Calculated properties

In3Ir2Li3 (No. 160) / r²SCAN / net magnetic moment 0.00 μB per formula unit
BaMg3Cd2 (P6/mmm) / r²SCAN / net magnetic moment 0.00 μB per formula unit
NbTaTi2Al2O12 (No. 8) / r²SCAN / net magnetic moment 0.00 μB per formula unit
CdSb8As (No. 160) / r²SCAN+rVV10 / net magnetic moment 0.00 μB per formula unit
CuNi4Co3 (No. 123) / r²SCAN (remark: the magnetic order is undecided) / net magnetic moment 8.18 μB per formula unit
MoMnTi (No. 74) / LDA (remark: another spin order may be lower) / net magnetic moment 0.64 μB per formula unit
Al2CoPt5Pd (No. 42) / GGA-PBEsol (remark: another spin order may be lower) / net magnetic moment 1.96 μB per formula unit
BaLiBr3 (No. 62) / r²SCAN / net magnetic moment 0.00 μB per formula unit
VMgICl3 (No. 12) / r²SCAN+U / net magnetic moment 0.00 μB per formula unit
SrLi2Se2 (No. 164) / r²SCAN+rVV10 / net magnetic moment 0.00 μB per formula unit
Mn4Li7As6 (No. 25) / r²SCAN / net magnetic moment 17.0 μB per formula unit
AlHoLaLi (No. 216) / r²SCAN (remark: 4f moments left out) / net magnetic moment 0.00 μB per formula unit